{"formula": "Pd₆YLa", "sg": "P4/mmm, #123", "xc": "r²SCAN", "energy above hull [meV/atom]": 1, "cohesive energy [eV/atom]": 4.93, "states at Fermi level [per eV per atom]": 0.25, "unenhanced Sommerfeld coefficient [mJ/(mol K²)]": 4.72, "density [g/cm³]": 10.08}
{"formula": "Au₂CuF₈", "sg": "P2₁/c, #14", "xc": "r²SCAN", "isochoric heat capacity (50 K) [J/(mol K)]": 62, "isochoric heat capacity (100 K) [J/(mol K)]": 124, "isochoric heat capacity (200 K) [J/(mol K)]": 196, "isochoric heat capacity (298 K) [J/(mol K)]": 229, "isochoric heat capacity (600 K) [J/(mol K)]": 261, "isochoric heat capacity (1000 K) [J/(mol K)]": 270}
{"formula": "PuPa₂Sr₃P₆", "sg": "C2/m, #12", "xc": "r²SCAN+rVV10", "energy above hull [meV/atom]": 17, "cohesive energy [eV/atom]": 5.15, "states at Fermi level [per eV per atom]": 0.56, "unenhanced Sommerfeld coefficient [mJ/(mol K²)]": 15.8, "density [g/cm³]": 6.22, "formation energy with spin-orbit coupling [eV/atom]": -1.455}
{"formula": "AgNiBa₄O₈", "sg": "Cmmm, #65", "case": "uniaxial strain ε = +2% along [100]", "xc": "PBEsol+DMFT", "electronic heat capacity coefficient γ [mJ/(mol K²)]": 3.88}
{"formula": "Ir₃La₈PTe₄", "sg": "R3̄m, #166", "xc": "r²SCAN+rVV10", "energy above hull [meV/atom]": 31, "cohesive energy [eV/atom]": 5.82, "states at Fermi level [per eV per atom]": 0.63, "unenhanced Sommerfeld coefficient [mJ/(mol K²)]": 23.8, "density [g/cm³]": 7.64, "formation energy with spin-orbit coupling [eV/atom]": -1.411}
{"formula": "Ba3(VO)2(PO4)4", "sg": "P-1", "xc": "r²SCAN", "isochoric heat capacity (50 K) [J/(mol K)]": 100, "isochoric heat capacity (100 K) [J/(mol K)]": 213, "isochoric heat capacity (200 K) [J/(mol K)]": 364, "isochoric heat capacity (298 K) [J/(mol K)]": 456, "isochoric heat capacity (600 K) [J/(mol K)]": 589, "isochoric heat capacity (1000 K) [J/(mol K)]": 637}
{"formula": "RhNiSr₂", "sg": "R3m, #160", "xc": "PBEsol, harmonic, at constant volume", "harmonic heat capacity at 298 K by PBEsol [J/(mol K)]": 96.4}
{"formula": "Sn₄Sc₄La₅", "sg": "I4/m, #87", "xc": "r²SCAN", "energy above hull [meV/atom]": 36, "cohesive energy [eV/atom]": 4.44, "states at Fermi level [per eV per atom]": 0.60, "unenhanced Sommerfeld coefficient [mJ/(mol K²)]": 18.3, "density [g/cm³]": 5.64, "formation energy with spin-orbit coupling [eV/atom]": -0.686}
{"formula": "Ag₂Pt", "sg": "P3̄m1, #164", "xc": "r²SCAN", "energy above hull [meV/atom]": 0.0, "cohesive energy [eV/atom]": 3.86, "states at Fermi level [per eV per atom]": 0.35, "unenhanced Sommerfeld coefficient [mJ/(mol K²)]": 2.46, "density [g/cm³]": 13.94, "formation energy with spin-orbit coupling [eV/atom]": -0.046}
{"formula": "TaB₂", "sg": "R3̄m, #166", "xc": "r²SCAN", "entropy at 298.15 K [J/(mol K)]": 48.87, "measured": "TaB2 (P6/mmm): standard entropy 44.4 J/(mol K) (298 K)"}
{"formula": "MnV₃Zr₂", "sg": "R3̄m, #166", "xc": "r²SCAN", "energy above hull [meV/atom]": 13, "cohesive energy [eV/atom]": 4.84, "states at Fermi level [per eV per atom]": 0.80, "unenhanced Sommerfeld coefficient [mJ/(mol K²)]": 11.40, "density [g/cm³]": 6.47}
{"formula": "NiZr₃Si₂", "sg": "Pnma, #62", "xc": "r²SCAN", "energy above hull [meV/atom]": 38, "cohesive energy [eV/atom]": 6.02, "states at Fermi level [per eV per atom]": 0.65, "unenhanced Sommerfeld coefficient [mJ/(mol K²)]": 9.24, "density [g/cm³]": 6.06}
{"formula": "MoTi₄C₅", "sg": "R3̄m, #166", "case": "element: Mo", "xc": "r²SCAN, harmonic", "ratio of the lowest phonon gap's upper edge to its lower (1 if there is no gap) by r2SCAN": 1.16, "zero-point energy by r2SCAN [meV per atom]": 79.8, "vibrational entropy at 298 K by r2SCAN [J/(mol K)]": 142, "mean frequency of Mo's vibrations by r2SCAN [cm⁻¹]": 165, "mean force constant of Mo by r2SCAN [N/m]": 181, "root-mean-square displacement of Mo along one axis at 0 K by r2SCAN [Å]": 0.0344}
{"formula": "ZnGd₂BaO₅", "sg": "Pnma, #62", "xc": "r²SCAN", "vibrational entropy (50 K) [J/(mol K)]": 20.7, "vibrational entropy (100 K) [J/(mol K)]": 68.4, "vibrational entropy (200 K) [J/(mol K)]": 160.2, "vibrational entropy (298 K) [J/(mol K)]": 232.2, "vibrational entropy (600 K) [J/(mol K)]": 375.3, "vibrational entropy (1000 K) [J/(mol K)]": 486.9}
{"formula": "Ca₂Sr", "sg": "P4/nmm, #129", "xc": "r²SCAN", "energy above hull [meV/atom]": 19, "states at Fermi level [per eV per atom]": 1.13, "unenhanced Sommerfeld coefficient [mJ/(mol K²)]": 7.98, "density [g/cm³]": 1.96}
{"formula": "In₆PdCa", "sg": "P4/mmm, #123", "xc": "r²SCAN", "energy above hull [meV/atom]": 40, "cohesive energy [eV/atom]": 2.95, "states at Fermi level [per eV per atom]": 0.32, "unenhanced Sommerfeld coefficient [mJ/(mol K²)]": 6.08, "density [g/cm³]": 6.86}